At the r2SCAN meta-GGA level, Rb2TaNbO6 (space group Ima2, no. 46) shows a volume of the conventional unit cell of 614.4 Å³, a number of atoms in the cell of 40 and a volume per atom of 15.36 Å³.
According to DFT (PBEsol), B2 FeAl has a unit-cell volume (2 atoms) of 23.28 Å³.
According to DFT (PBEsol), FrOsF6 (space group R-3m, no. 166) has a unit cell volume (hexagonal axes, 24 atoms) of 473.6 Å³.
At the DFT (PBEsol) level, BaCaNb2O6 (space group Amm2, no. 38) shows a unit cell volume (20 atoms) of 262.9 Å³.
At the DFT (PBE) level, RbLu2Br7 (space group P21/m, no. 11) shows a unit-cell volume (20 atoms) of 813.6 Å³.
At the MACE-MPA-0 (machine-learned potential) level, LiMgN (space group F-43m) shows a volume of the conventional unit cell of 127.2 Å³ and a number of atoms in the cell of 12.
At the optB88-vdW level, RbKAuAs (space group Ama2) shows a unit cell volume of 497.8 Å³ and a number of atoms in the cell of 16.
At the PBE+D3(BJ) level, SC16 GaAs (space group Pa-3, no. 205) shows a unit-cell volume of 336.1 Å³, a number of formula units Z of 8 and a volume per atom of 21.01 Å³.